With r²SCAN+rVV10, we obtain for cubic SrF2 (111) on hexagonal Co (0001) (remark: an idealized interface; this method failed its lab check) a frozen-ion A/C of the interface of 0.1 m²/F and an interface contribution to EOT (frozen ions) of 0.0 Å.